Calculated properties

diamond-cubic germanium (space group Fd3̄m, cubic), substitutional silicon impurity paired with a substitutional tin impurity | HSE06 (remark: shallow levels aren't counted) | only stable charge state 0 e
zinc-blende boron nitride, beryllium-for-boron substitution paired with a silicon-for-boron substitution | HSE06 (remark: shallow levels aren't counted) | only stable charge state 0 e